DFT results

Compound  Symmetry  System  Method  Remark  Result  measured
Ga3GdRu  #221  -  DFT (r2SCAN)  -  5d-projected local density of states at the Fermi level per eV per gadolinium atom 0.35; 4f-projected local density of states at the Fermi level per eV per gadolinium atom 0.035; 4d-projected local density of states at the Fermi level per eV per ruthenium atom 0.68; 4s-projected local density of states at the Fermi level per eV per gallium atom 0.039; 4p-projected local density of states at the Fermi level per eV per gallium atom 0.18  -
Ce3Rb4S8U  #166  -  r2SCAN+rVV10 shifted to the HSE06 gap  -  calculated absorption onset relative to the band gap 0.03 eV; absorption threshold for vertical transitions at α = 10 μm⁻¹ 4.05 eV; α_dir(589 nm) 2.6 per μm; ideal solar cell efficiency η (thickness L = 0.5 μm, direct absorption) 29.0 %  -
Bi2Cu2Sr  #11  -  r2SCAN+rVV10  -  (ρλ)_max (worst transport axis) 55.0 ×10⁻¹⁶ Ω m²  -
AuMn5  #65  -  optB86b-vdW  doubtful: it includes the strain energy of another functional's geometry  enthalpy of formation 0.3 eV per atom  -
tetragonal Sr2Nb5O9(001)/cubic GaAs(100), lattice match 2  -  -  r2SCAN+rVV10  -  smallest cross-interface atomic separation 2.01 Å; interface dipole (ID) -1.85 eV  -
Pt2RhRu  #160  -  DFT (r2SCAN)  -  imaginary part of the interband dielectric function at 0.5 eV 164; imaginary part of the interband dielectric function at 0.75 eV 116; imaginary part of the interband dielectric function at 1 eV 97; imaginary part of the interband dielectric function at 1.25 eV 74; imaginary part of the interband dielectric function at 1.5 eV 42; imaginary part of the interband dielectric function at 2 eV 28  -
hexagonal O10P4  -  -  HSEsol  -  enthalpy of formation -2.1 eV per atom  formation enthalpy = -713.2 kcal/mol (hexagonal (H form), 298 K)
CuGe2P3  Cc  -  DFT (r2SCAN)  -  nearest-neighbour bond length d(Cu–P) 2.25 Å; nearest-neighbour bond length d(Ge–P) 2.30 Å  -
Mo2ReSnS8  Pm  -  r2SCAN+D3(BJ)  -  enthalpy of formation -0.6 eV per atom  -
Cs2Au2SnS4  Fddd  -  r2SCAN+rVV10  -  compression modulus 20 GPa  -
A-La2O3  -  -  hybrid DFT (HSE06)  -  calculated direct gap Eg^dir 5.40 eV; calculated density 6.62 g/cm^3; formation energy with respect to competing phases 19 meV/atom  density = 6.58 g/cm³; La2O3 (C-form, Ia-3): optical gap = 5.6 eV (film, onset of strong absorption, UV absorption edge)
BaRh5As2  Immm  -  DFT (r2SCAN)  -  bare Drude plasma energy 3.39 eV; minimum unscreened plasma energy over polarizations 3.06 eV; lowest plasmon energy 22.75 eV; plasmonic figure of merit −ε′/ε″ at 633 nm 0.16; percentage of solar radiation absorbed by an opaque slab 40 %; luminous transmittance T_lum for a 10 nm thin film 23 %  -
NiC4N6  P42/mnm  -  DFT (r2SCAN)  elastically unstable  elastic constant C11 28.2 GPa; elastic constant C12 31.2 GPa; elastic constant C13 56.2 GPa; elastic constant C33 220 GPa; elastic constant C44 11.4 GPa; elastic constant C66 23.3 GPa  -
Cl9K3Mn2Pb  #164  -  r2SCAN+U+rVV10  -  electron effective mass in the ab plane 1.7 m_e; c-axis electron effective mass 1.4 m_e  -
Cu4Mn  #87  -  DFT (r2SCAN)  -  imaginary part of the interband dielectric function at 3 eV 13; imaginary part of the interband dielectric function at 5 eV 6.1  -
BiSc2SbO8  Imm2  (010) surface  band alignment in G0W0 (on r2SCAN's bands)  about 0.5 eV more on a face of like energy  surface quasiparticle ionisation energy (IE) from G_0W_0 8.82 eV; EA (G0W0, most stable surface) 6.68 eV  -